{"formula": "LiAg2Bi3S6", "sg": "C2/m", "xc": "r2SCAN", "principal component of the electric field gradient at the lithium site [×10²¹ V/m²]": -0.026, "lithium electric field gradient (EFG) asymmetry parameter": 0.96, "absolute value of eQV_zz/h at the lithium nucleus [MHz]": 0.025, "highest NQR transition frequency for Li [MHz]": 0.014, "principal component of the electric field gradient at the silver site [×10²¹ V/m²]": 2.57, "silver electric field gradient (EFG) asymmetry parameter": 0.28}
{"formula": "Ru2Ge", "sg": "P-62m", "xc": "HSE06", "D(E) averaged from about 0.2 eV below to about 0.2 eV above EF [states/eV per atom]": 0.298}
{"formula": "Sr2LaIrO6", "sg": "P21/c", "case": "193Ir Mössbauer spectrum", "xc": "r2SCAN", "Ir Mössbauer isomer shift with respect to iridium metal [mm/s]": -0.07}
{"formula": "Ba2Cu2HfS5", "sg": "C2/m", "xc": "r2SCAN", "per-axis rms displacement of Ba atoms from equilibrium at 298 K [Å]": 0.107, "per-axis rms displacement of Cu atoms from equilibrium at 298 K [Å]": 0.116, "per-axis rms displacement of Hf atoms from equilibrium at 298 K [Å]": 0.093, "per-axis rms displacement of S atoms from equilibrium at 298 K [Å]": 0.092}
{"formula": "LaPdAs", "sg": "P63/mmc", "case": "electron transport", "xc": "HSE06 with spin–orbit coupling", "Seebeck coefficient at 600 K and a carrier concentration of 1e+20 cm⁻³ [μV/K]": -16, "Seebeck coefficient at 600 K and a carrier concentration of 1e+21 cm⁻³ [μV/K]": -73}
{"formula": "Na2FeO3", "sg": "P-1", "xc": "r2SCAN", "smallest spin wave velocity [km/s]": 3.0}
{"formula": "YSc2N3", "sg": "Immm", "xc": "r2SCAN", "largest ωLO among the polar modes [cm^-1]": 631}
{"formula": "TaWPt6", "sg": "P-6m2", "xc": "LDA", "volume per atom [Å3/atom]": 15}
{"formula": "Rb2Ti3O7", "sg": "P21/m", "xc": "HSE06", "theoretical Eg [eV]": 4.7}
{"formula": "LiFeF4", "sg": "C2/c", "xc": "r2SCAN+U", "net magnetic moment μ [μB/atom]": 0.0}
{"formula": "InNb3O9", "sg": "P21", "xc": "r2SCAN", "hole effective mass along the b axis [m0]": 3.4, "mh at 22° to [100] [m0]": 4.7, "hole mass 8° off [101] [m0]": 18}
{"formula": "C14H18O12S2Zn", "sg": "P-1", "xc": "r2SCAN+rVV10 and r2SCAN", "hole Fröhlich parameter αh": 4.36, "hole polaron binding energy [meV]": 277, "effective LO phonon energy ħω_LO [meV]": 59}
{"formula": "Ag3AuS2", "sg": "R32", "xc": "r2SCAN", "remark": "signs depend on the cell's orientation", "ionic contribution to the clamped EO tensor element r11 [pm/V]": -7.69, "ionic contribution to the clamped EO tensor element r41 [pm/V]": -1.09}
{"formula": "MgIr5Al4", "sg": "P4/mmm", "xc": "r2SCAN", "imaginary dielectric function ε2 (interband only) at 0.5 eV": 32, "imaginary dielectric function ε2 (interband only) at 0.75 eV": 19, "imaginary dielectric function ε2 (interband only) at 1 eV": 16, "imaginary dielectric function ε2 (interband only) at 1.25 eV": 17, "imaginary dielectric function ε2 (interband only) at 1.5 eV": 17, "imaginary dielectric function ε2 (interband only) at 2 eV": 15}
{"formula": "Sr2CaMoN4", "sg": "Pmn21", "xc": "r2SCAN", "remark": "elastically unstable", "elastic stiffness constant C11 [GPa]": 112, "elastic stiffness constant C12 [GPa]": 77.5, "elastic stiffness constant C13 [GPa]": 59.5, "elastic stiffness constant C22 [GPa]": 129, "elastic stiffness constant C23 [GPa]": 74.2, "elastic stiffness constant C33 [GPa]": 78.1}
{"formula": "Y3CSe2", "sg": "Fddd", "xc": "r2SCAN", "shortest Y–C bond length [Å]": 2.54, "shortest Y–Se bond length [Å]": 2.80}